Simulation summary

formula & symmetry & system & theory & remark & result \\
\hline
amorphous Si42.86N57.14 & - & Rh substituting for Si (Rh_{Si}), ⟨…⟩ over sites & r2SCAN meta-GGA & the same calculation in HSE06 failed its lab check in oxides; a learned potential made the glass & trap level Et − Ev (+/0) 0.21 eV; acceptor ionization energy (0/−) 0.97 eV; trap level Et − Ev (−/2−) 1.68 eV; trap level Et − Ev (2−/3−) 2.35 eV; trap level Et − Ev (0/2−) 1.33 eV \\
natrotantite (Na2Ta4O11) & - & Mg substituting for Na (Mg_{Na}) & HSE06 hybrid DFT & further charges may be stable & trap level Et − Ev (+/0) 5.01 eV; donor ionization energy (+/0) 0.00 eV \\
yavapaiite-type BaGe(PO4)2 & C2/m & O vacancy, site 4i at 0.32 0 0.88 & DD-RSH-CAM & further charges may be stable & trap level Et − Ev (2+/0) 4.71 eV; trap depth Ec − Et (2+/0) 4.39 eV \\
β-Ga2O3 & - & Co substituting for Ga (Co_{Ga}), on the 4i (0.34, 0, 0.19) site & HSE06 hybrid DFT & further charges may be stable & trap level Et − Ev (+/0) 0.83 eV; donor ionization energy (+/0) 3.37 eV; acceptor ionization energy (0/−) 2.51 eV; trap depth Ec − Et (0/−) 1.70 eV \\
wurtsalt ZnZrN2 & - & Co substituting for Zr (Co_{Zr}) & HSE06 hybrid DFT & - & trap level Et − Ev (3+/−) 0.39 eV; trap depth Ec − Et (3+/−) 2.82 eV; trap level Et − Ev (−/2−) 0.91 eV; trap depth Ec − Et (−/2−) 2.29 eV \\
Ba1 C2 Ca1 O6 & P321, No. 150 & F substituting for O (F_{O}), Wyckoff site 6g, x = 0.18, y = 0.65, z = 0.18 & HSE06 hybrid DFT & - & trap level Et − Ev (+/−) 3.19 eV; trap depth Ec − Et (+/−) 2.91 eV \\
O12 P4 Rb1 Tm1 & P21/c, No. 14 & Rb monovacancy (V_{Rb}) & r²SCAN with HSE06 band edges & further charges may be stable; 4f levels left out & acceptor ionization energy (0/−) 1.73 eV; trap depth Ec − Et (0/−) 5.85 eV \\
4H-SiC & P63mc, No. 186 & vacancy–As complex (V_{C}–As_{Si}) & r2SCAN meta-GGA & - & trap level Et − Ev (3+/2+) 0.28 eV; trap level Et − Ev (2+/+) 0.52 eV; trap level Et − Ev (+/0) 1.61 eV; acceptor ionization energy (0/−) 2.03 eV \\
Ca3Zn3Te2O12 & Ia-3d & Li on Zn's site & HSE06 hybrid DFT & further charges may be stable & trap level Et − Ev (+/0) 0.51 eV; donor ionization energy (+/0) 3.72 eV; acceptor ionization energy (0/−) 0.71 eV; trap depth Ec − Et (0/−) 3.52 eV \\
O9 Ta2 Te2 & P21/c, No. 14 & interstitial O (O_{i}) & HSE06 hybrid DFT & - & trap level Et − Ev (2+/+) 1.70 eV; trap depth Ec − Et (2+/+) 2.97 eV; trap level Et − Ev (+/2−) 2.10 eV; trap depth Ec − Et (+/2−) 2.58 eV \\
Ca3Al2P4 & C2/c & Al on Ca's site, site 4e at 0 0.1 0.25 & DD-RSH-CAM & - & trap level Et − Ev (+/0) 1.37 eV; donor ionization energy (+/0) 0.75 eV; acceptor ionization energy (0/−) 1.62 eV; trap depth Ec − Et (0/−) 0.51 eV \\
cubic antiperovskite Ca3BiN & - & H interstitial defect (H_{i}) & DD-RSH-CAM & - & trap level Et − Ev (+/0) 1.08 eV; donor ionization energy (+/0) 0.00 eV \\